Computed values

r2SCAN shifted to the HSE06 gap + SOC run on trigonal BiYO₂S in P3m1, no. 156 finished: refractive index at long wavelengths = 2.62, electronic permittivity = 6.85, refractive index at 589 nm = 2.83, birefringence at long wavelengths = 0.077, birefringence at 589 nm = 0.100, Abbe number = 8.6
r2SCAN shifted to the HSE06 gap run on trigonal rubidium thallium ruthenium oxide (Rb₃TlRu₂O₈) in P-3m1, no. 164 finished: refractive index at long wavelengths = 2.01, electronic permittivity = 4.05, refractive index at 589 nm = 2.14, birefringence at long wavelengths = 0.055, birefringence at 589 nm = 0.054, onset of direct absorption at 1 per μm = 2.43 eV
r2SCAN+U+rVV10 shifted to the HSE06 gap run on triclinic C₆H₁₂MnO₁₄P₂ in P-1, no. 2 finished: refractive index at long wavelengths = 1.63, electronic permittivity = 2.66, refractive index at 589 nm = 1.65, birefringence at long wavelengths = 0.235, birefringence at 589 nm = 0.262, Abbe number = 40
r2SCAN shifted to the HSE06 gap run on triclinic Ag₂SrSiSeS₃ in P1, no. 1 finished: refractive index at long wavelengths = 2.42, electronic permittivity = 5.86, refractive index at 589 nm = 2.57, birefringence at long wavelengths = 0.163, birefringence at 589 nm = 0.198, onset of direct absorption at 1 per μm = 2.87 eV